Crystal	Space group	Theory	Result
cubic Rb3FeF6	Fm-3m, no. 225	r2SCAN+U	largest spin moment within a sphere 4.09 μB
tetragonal LaAu2As2	I4/mmm, no. 139	r2SCAN	colour CIELAB (L*) 78; colour CIELAB (a*) -1; colour CIELAB (b*) 3; colour CIELAB (C*) 3